A chlorine-on-sulfur substitution (Cl<sub>S</sub>) in BaS<sub>2</sub> [C2/c, no. 15] was studied in r2SCAN+rVV10 with HSE06 band edges, where its ZPL energy for hole capture by the 0 charge state equals 1.43 eV, its Franck–Condon shift for hole capture at charge 0 equals 1.12 eV, its average phonon energy for hole capture in charge state 0 equals 11 meV, its lower limit of the Huang-Rhys parameter for hole capture at q = 0 equals 98.8 and its classical barrier ΔE<sub>b</sub> for non-radiative hole capture in the 0 charge state equals 0.02 eV.

Mg vacancy in MgGa4O7 [C2/c] was studied in r2SCAN with HSE06 band edges (remark: further charges may be stable), where its zero-phonon transition energy for electron capture by the q = -1 defect equals 2.44 eV, its reorganisation energy λ for electron capture by a centre of charge -1 equals 0.77 eV, its average vibrational quantum for electron capture by a centre of charge -1 equals 59 meV, its classical nonradiative multiphonon (NMP) barrier for electron capture in charge state -1 equals 0.91 eV, its PL band maximum ħω_max for radiative capture of a CBM electron in charge state -1 equals 1.67 eV and its full width at half maximum of the emission band at 300 K for electron capture at charge -1 equals 0.55 eV.